First-principles data

[r²SCAN+rVV10 with independent particles and G0W0's gap, at 450 nm] cubic Sn2Rb2O3 in I213, gap: G0W0, wavelength: 450, thickness: 500: index of refraction at λ = 450 nm (if hν is below the direct bandgap) = 2.25, Δn at 450 nm (for hν < direct Eg) = 0.000